Calculated properties

Within r²SCAN, ZnPtO3 in R-3 is found to have a constant-volume heat capacity at 50 K of 15.5 J/(mol K), a constant-volume heat capacity at 100 K of 38.5 J/(mol K), a constant-volume heat capacity at 200 K of 73.0 J/(mol K), a constant-volume heat capacity at 298 K of 93.5 J/(mol K), a constant-volume heat capacity at 600 K of 115.0 J/(mol K) and a constant-volume heat capacity at 1000 K of 121.0 J/(mol K). BaPbTiNbO6 in I4/mmm was studied in PBEsol+DMFT, where its electronic specific heat coefficient C_el/T equals 8.42 mJ/(mol K²). Within r2SCAN+U, MnSO3 in R-3 is found to have a constant-volume heat capacity at 50 K of 16.0 J/(mol K), a constant-volume heat capacity at 100 K of 43.0 J/(mol K), a constant-volume heat capacity at 200 K of 73.0 J/(mol K), a constant-volume heat capacity at 298 K of 90.0 J/(mol K), a constant-volume heat capacity at 600 K of 112.0 J/(mol K) and a constant-volume heat capacity at 1000 K of 119.5 J/(mol K). Within r²SCAN, SrPd6Si6 in Ibam is found to have a formation energy relative to the convex hull of 0.0 meV per atom, a cohesive energy E_c of 4.81 eV atom⁻¹, a density of states at the Fermi energy of 0.27 per eV per atom, a γ_band of 8.3 mJ/(mol K²) and a mass per unit volume of 7.30 g/cm³. Within PBEsol+DMFT, the (110) VMnCoSi surface in F-43m (5.9 Å thick layer) is found to have an electronic specific heat coefficient C_el/T of 12.720 mJ/(mol K²). Within PBEsol+DMFT, ZrVS3Se in Pm (under uniaxial strain of +0.75% in the [010] direction) is found to have an electronic specific heat coefficient C_el/T of 28.590 mJ/(mol K²). Within r²SCAN, ZrVMn in Amm2 is found to have a formation energy relative to the convex hull of 56 meV per atom, a cohesive energy E_c of 4.63 eV atom⁻¹, a density of states at the Fermi energy of 0.97 per eV per atom, a γ_band of 6.84 mJ/(mol K²) and a mass per unit volume of 6.63 g/cm³. Within PBEsol+DMFT, Ni4Ag in C2/m is found to have an electronic specific heat coefficient C_el/T of 123.65 mJ/(mol K²). La2Cu2Ag in P4/mbm was studied in r²SCAN, where its formation energy relative to the convex hull equals 40 meV per atom, its cohesive energy E_c equals 3.89 eV atom⁻¹, its density of states at the Fermi energy equals 0.73 per eV per atom, its γ_band equals 8.65 mJ/(mol K²) and its mass per unit volume equals 7.30 g/cm³. Ti6PtBi in Pm-3 was studied in r²SCAN, where its formation energy relative to the convex hull equals 22 meV per atom, its cohesive energy E_c equals 4.93 eV atom⁻¹, its density of states at the Fermi energy equals 0.69 per eV per atom, its γ_band equals 12.96 mJ/(mol K²), its mass per unit volume equals 8.41 g/cm³ and its formation energy with SOC equals -0.408 eV atom⁻¹. Y5ZnS4 in I4/m was studied in r²SCAN, where its formation energy relative to the convex hull equals 0.0 meV per atom, its cohesive energy E_c equals 5.29 eV atom⁻¹, its density of states at the Fermi energy equals 0.31 per eV per atom, its γ_band equals 7.4 mJ/(mol K²) and its mass per unit volume equals 4.83 g/cm³. Ca2Pt6P in C2/m was studied in r²SCAN, where its formation energy relative to the convex hull equals 61 meV per atom, its cohesive energy E_c equals 5.47 eV atom⁻¹, its density of states at the Fermi energy equals 0.40 per eV per atom, its γ_band equals 8.55 mJ/(mol K²), its mass per unit volume equals 13.57 g/cm³ and its formation energy with SOC equals -0.803 eV atom⁻¹. RaEuTa2O7 in Immm was studied in r²SCAN, where its formation energy relative to the convex hull equals 0.0 meV per atom, its cohesive energy E_c equals 6.88 eV atom⁻¹, its density of states at the Fermi energy equals 0.27 per eV per atom, its γ_band equals 7.2 mJ/(mol K²), its mass per unit volume equals 8.71 g/cm³ and its formation energy with SOC equals -3.292 eV atom⁻¹. Experiment gives Li2O2 (P63/mmc) a standard entropy of 13.5 cal/(mol K) (298 K) and a heat capacity of 70.6 J/(mol K) (298 K). hexagonal lithium peroxide (Li2O2) in P63/mmc (element: Li) was studied in harmonic phonons in HSE06 (as a correction to r2SCAN's), where its HSE06 ratio of the top to the bottom of the first phonon gap (1 if gapless) equals 1.27, its zero-point vibrational energy calculated with HSE06 equals 74.7 meV per atom, its vibrational contribution to the entropy at T = 298 K at the HSE06 level equals 60.8 J/(mol K), its C_V (298 K, harmonic, HSE06) equals 73.2 J/(mol K), its centroid of the Li partial vibrational density of states (VDOS) in HSE06 equals 402 1/cm and its HSE06 mean force constant of Li equals 74 N/m. Within r²SCAN, Rh7Sn3 in C2/m is found to have a formation energy relative to the convex hull of 30 meV per atom, a cohesive energy E_c of 5.10 eV atom⁻¹, a density of states at the Fermi energy of 0.57 per eV per atom, a γ_band of 13.4 mJ/(mol K²), a mass per unit volume of 11.57 g/cm³ and a formation energy with SOC of -0.306 eV atom⁻¹. La5InTe4 in I4/m was studied in r2SCAN+rVV10, where its formation energy relative to the convex hull equals 0.0 meV per atom, its cohesive energy E_c equals 4.99 eV atom⁻¹, its density of states at the Fermi energy equals 0.45 per eV per atom, its γ_band equals 10.6 mJ/(mol K²), its mass per unit volume equals 6.41 g/cm³ and its formation energy with SOC equals -1.611 eV atom⁻¹. ScZrV2P2 in I4mm was studied in PBEsol+DMFT, where its electronic specific heat coefficient C_el/T equals 6.822 mJ/(mol K²). ScInGa2 in P4/mmm was studied in r²SCAN, where its formation energy relative to the convex hull equals 38 meV per atom, its cohesive energy E_c equals 3.46 eV atom⁻¹, its density of states at the Fermi energy equals 0.38 per eV per atom, its γ_band equals 3.56 mJ/(mol K²) and its mass per unit volume equals 6.57 g/cm³. HfPdSi in Pnma was studied in GGA-PBEsol, where its coefficient of linear expansion at 300 K averaged over the three principal axes equals 7.910 ×10⁻⁶ K⁻¹, its thermodynamic Grüneisen parameter γ_th at 300 K equals 1.847, its constant-pressure heat capacity at 300 K equals 68.82 J/(mol K) and its entropy S at T = 298.15 K equals 89.28 J/(mol K). Within PBEsol+DMFT, HfCoPdIn in P42/mmc is found to have an electronic specific heat coefficient C_el/T of 15.592 mJ/(mol K²). Within r2SCAN+rVV10, Y2Sb2O in C2/m is found to have a formation energy relative to the convex hull of 87 meV per atom, a cohesive energy E_c of 5.41 eV atom⁻¹, a density of states at the Fermi energy of 0.18 per eV per atom, a γ_band of 2.10 mJ/(mol K²), a mass per unit volume of 5.93 g/cm³ and a formation energy with SOC of -1.985 eV atom⁻¹. Mo2Rh in I4/mmm was studied in r²SCAN, where its formation energy relative to the convex hull equals 83 meV per atom, its cohesive energy E_c equals 5.61 eV atom⁻¹, its density of states at the Fermi energy equals 0.42 per eV per atom, its γ_band equals 2.94 mJ/(mol K²) and its mass per unit volume equals 10.91 g/cm³. Within r²SCAN, MoCo3Ga2 in P4/mmm is found to have a formation energy relative to the convex hull of 49 meV per atom, a cohesive energy E_c of 4.35 eV atom⁻¹, a density of states at the Fermi energy of 0.41 per eV per atom, a γ_band of 5.88 mJ/(mol K²) and a mass per unit volume of 9.32 g/cm³. Within r2SCAN, harmonic, at constant volume, Ti4Ge3 in I-43d is found to have a lattice specific heat at 298 K in the harmonic approximation (r2SCAN) of 160.3 J/(mol K).